We ran PBE+D3(BJ) on zinc-blende BN and found that its unit-cell volume (8 atoms) is 47.03 Å³. We ran r²SCAN+rVV10 on MgZrO3 (R-3, No. 148) and found that its unit cell volume (hexagonal axes) is 344.4 Å³ and its number of atoms in the cell is 30. We ran vdW-DF on rock-salt SnSe and found that its volume of the conventional unit cell is 245.0 Å³ and its number of atoms in the cell is 8. We ran DFT-r2SCAN on Au2Ti6N5 (R-3m) and found that its unit-cell volume (hexagonal axes) is 440.7 Å³ and its number of atoms in the cell is 39. We ran DFT-r2SCAN on Sc3Co7Zn2 (R-3m, No. 166) and found that its unit-cell volume (hexagonal axes) is 496.4 Å³, its number of atoms in the cell is 36 and its volume per atom is 13.79 Å³. When InTe (R3m) is calculated with rVV10, the cell volume (hexagonal axes, Z = 6) is 444.7 Å³. When Cd2Si2P3As (C2, No. 5) is calculated with DFT-PBEsol, the cell volume is 345.7 Å³ and the number of formula units Z is 2. When MgHfIrAl (F-43m, No. 216) is calculated with DFT-HSE06, the volume of the unit cell is 258.3 Å³ and the number of atoms in the cell is 16.